BaPb₃Cl₈ (I4/mmm, No. 139) was studied in r²SCAN+rVV10, where its hole effective mass mh* in the (001) plane equals 1.4 m_e and its c-axis hole mass mh,c equals 1.6 m_e.
Within r2SCAN meta-GGA, Ni₇PdSi₈ (P-1, No. 2) (at 300 K) is found to have a 50% thermal conductivity accumulation frequency of 69 cm⁻¹ and a 90% thermal conductivity accumulation frequency of 125 cm⁻¹.
Hf₀.₆₂Si₀.₂₇Zr₀.₁₁O₂ glass was studied in r²SCAN+rVV10 (remark: a learned potential made the glass), where its Cahill-Pohl lower limit to the thermal conductivity at 300 K equals 0.89 W m-1 K-1, its glass-limit thermal conductivity from Cahill's formula for T ≫ ΘD equals 0.98 W m-1 K-1, its longitudinal wave velocity equals 4.62 km s⁻¹ and its shear wave speed equals 2.52 km s⁻¹.
Within r2SCAN meta-GGA, Ti2VFe3 (P4/mmm) is found to have a titanium site moment of -0.83 μ_B and a vanadium site moment of -1.51 μ_B.
Within r²SCAN+SOC, TiMnFe2 (P4/mmm) is found to have a magnetic anisotropy energy density of 0.49 MJ/m³, a magnetocrystalline anisotropy (MCA) of 0.053 meV per magnetic atom, an anisotropy field of 0.83 T, a magnetic hardness parameter κ of 0.53, a BH_max limit of 435 kJ/m³ and a spin-only saturation magnetization μ₀M_s of 1.48 T.
MgRuAl₁₁ (C2/m, No. 12) was studied in r2SCAN meta-GGA, where its mean atomic volume equals 16.4 Å^3/atom.
Hf₂Ti₃N₄ (P-3m1, No. 164) was studied in r2SCAN meta-GGA, where its a-axis length equals 3.098 Å and its unit cell dimension c equals 12.42 Å.
Zn₂PdO₄ (Imma, No. 74) (at 600 K) was studied in r2SCAN meta-GGA, where its 50% thermal conductivity accumulation frequency at 100 nm grain size equals 77 cm⁻¹ and its 90% thermal conductivity accumulation frequency at 100 nm grain size equals 257 cm⁻¹.